crystal  symmetry  functional  result
CdZnAl3GaO8  R3m  DFT (PBEsol)  volume of the unit cell (hexagonal axes) 430.9 Å³; number of formula units Z 3; volume per atom 10.26 Å³
Mg6SeS5  P-62m  PET-OMat-S+D3(BJ) (machine-learned potential)  volume of the unit cell (12 atoms) 211.8 Å³